Simulation summary

crystal & space group & method & remark & result & expt. \\
\hline
amorphous As$_{27}$Ga$_{8}$Se$_{65}$ & - & a learned potential & - & ρ$_{mass}$ 4.334 g/cm3; total atomic number density 33.839 atoms/nm³; average coordination number 2.472 & - \\
LiNbO3-type ZnTiO3 & R3c & r2SCAN+rVV10 & - & mass per unit volume 5.27 g/cm3; signed distance to the hull of all other phases (positive above) 25 meV per atom; cohesive energy per atom 5.71 eV per atom & ZnTiO3 (R-3): density = 5.16 g/cm³ \\
Mn3Pd3Au2 & Cmmm & r2SCAN meta-GGA & - & mass per unit volume 11.76 g/cm3; signed distance to the hull of all other phases (positive above) 12 meV per atom; cohesive energy per atom 4.04 eV per atom; DOS at E$_{F}$ 0.20 per eV per atom & - \\
Cd$_{4}$MnFe$_{4}$Al$_{6}$S$_{20}$ & R-3m, rhombohedral & r2SCAN meta-GGA & - & mass per unit volume 3.74 g/cm3; signed distance to the hull of all other phases (positive above) 58 meV per atom; cohesive energy per atom 3.96 eV per atom & - \\
amorphous 33.3Al$_{2}$O$_{3}$–46.7ZrO$_{2}$–20BaO (mol%) & - & r2SCAN+rVV10 & a learned potential made the glass & mass density ρ$_{m}$ 4.461 g/cm3; Young's modulus (Y) 114.441 GPa; avg. CN of cations 5.683; average nearest-neighbor bond length 2.171 angstrom; formation energy per atom -3.406 eV per atom & - \\
Na2InBiCl6 & R3 & r2SCAN meta-GGA & - & mass per unit volume 3.359 g/cm3; average nearest-neighbor distance ⟨d$_{NN}$⟩ 2.772 angstrom; length of lattice vector a 7.192 angstrom; unit cell dimension c 19.28 angstrom; average distance from the Cl site to its 4 nearest neighbors 2.880 angstrom & - \\
koechlinite (Bi$_{2}$MoO$_{6}$) & - & r2SCAN meta-GGA & - & mass per unit volume 8.07 g/cm3; signed distance to the hull of all other phases (positive above) -18 meV per atom; cohesive energy per atom 4.77 eV per atom & density = 8.26 g/cm³ (γ, observed density) \\
Ni$_{5}$Ge (nickel germanide) & Cmme, orthorhombic & r2SCAN meta-GGA & - & mass per unit volume 9.32 g/cm3; signed distance to the hull of all other phases (positive above) 41 meV per atom; cohesive energy per atom 4.65 eV per atom; DOS at E$_{F}$ 0.95 per eV per atom & - \\
Nb$_{2}$V$_{4}$O$_{9}$ (niobium vanadium oxide) & P3c1, trigonal & r2SCAN+U & - & mass per unit volume 5.37 g/cm3; signed distance to the hull of all other phases (positive above) 12 meV per atom & - \\
Fe-Co-Ga compound Fe$_{5}$CoGa$_{2}$ & P-4m2, tetragonal & r2SCAN meta-GGA & - & mass per unit volume 8.29 g/cm3; signed distance to the hull of all other phases (positive above) 55 meV per atom; cohesive energy per atom 4.32 eV per atom; DOS at E$_{F}$ 0.66 per eV per atom & - \\
PbHfGeO$_{5}$ & P-1, triclinic & r2SCAN meta-GGA & - & mass per unit volume 7.97 g/cm3; signed distance to the hull of all other phases (positive above) 10 meV per atom; cohesive energy per atom 5.85 eV per atom & - \\
amorphous 56.1B$_{2}$O$_{3}$–19.3Al$_{2}$O$_{3}$–24.6SiO$_{2}$ (mol%) & - & r2SCAN+rVV10 & a learned potential made the glass & mass density ρ$_{m}$ 2.096 g/cm3; Young's modulus (Y) 45.917 GPa; avg. CN of cations 3.451; average nearest-neighbor bond length 1.521 angstrom; formation energy per atom -2.716 eV per atom & - \\